Calculated properties

- C2/m NbSb2(001) on Pmc21 AlGaN2(100) [wurtzite (11-20)]: r2SCAN+rVV10 shortest distance across 2.10 Å, interface dipole -0.737 eV
- C(110) [Fd3̄m]/SrWO₄(112) [I4₁/a] interface, lattice match 2: r2SCAN+rVV10 shortest distance across 1.42 Å
- LiNbO₃(112̄0) [R3c]/Ba₂HfS₄(101) [I4/mmm] interface: r2SCAN+rVV10 shortest distance across 1.99 Å
- P4/mmm TiAl(110) on Pnma La2TiO5(010): r2SCAN+rVV10 shortest distance across 1.91 Å, interface dipole 2.55 eV
- YZn(110) [Pm3̄m]/Y₂Si₂O₇(110) [C2/m] interface: r2SCAN+rVV10 shortest distance across 2.24 Å, interface dipole 1.13 eV
- I-42d CdSnP2(110) on P41212 SiO2(100): r2SCAN+rVV10 shortest distance across 1.64 Å
- Si₃Ge(110) [P4̄m2] [diamond structure (100)]/ZrO₂(001) [P4₂/nmc] interface: r2SCAN+rVV10 shortest distance across 1.74 Å, interface dipole 0.64 eV
- NbSb₂(001) [C2/m]/Bi₂O₂Se(112) [I4/mmm] interface: r2SCAN+rVV10 shortest distance across 1.99 Å
- Yb₃Si₅(101̄0) [P6̄2m]/Cu₂CdSiSe₄(010) [Pmn2₁] interface: r2SCAN+rVV10 shortest distance across 2.24 Å, interface dipole -0.56 eV
- CoGa₃(100) [P4₂/mnm]/CdTe(110) [F4̄3m] interface: r2SCAN+rVV10 shortest distance across 2.58 Å
- CoSi₂(111) [Fm3̄m]/Ta₂O₅(110) [C2/c] interface: r2SCAN+rVV10 shortest distance across 1.72 Å, interface dipole 1.13 eV
- Nb₃Au(111) [Pm3̄n]/Bi₂Te₃(0001) [R3̄m] interface: r2SCAN+rVV10 shortest distance across 2.86 Å
- NiGe(001) [Pnma]/BN(0001) [P6₃/mmc] interface: r2SCAN+rVV10 shortest distance across 3.17 Å, interface dipole 0.658 eV
- TaN(112̄0) [P6̄2m]/Al(100) [Fm3̄m] interface: r2SCAN+rVV10 shortest distance across 1.91 Å
- P21/c Co2Al9(101) on R-3m Bi2Se3(0001): r2SCAN+rVV10 shortest distance across 2.34 Å
- Cu(100) [Fm3̄m]/Ba₂ZnO₃(001) [C2/c] interface: r2SCAN+rVV10 shortest distance across 1.92 Å, interface dipole 2.25 eV